Calculated properties

KInTe$_2$ (I4/mcm, no. 140); HSE06+SOC; intrinsic charge-carrier density (n$_i$, 900 K): 4.5e+15 cm⁻³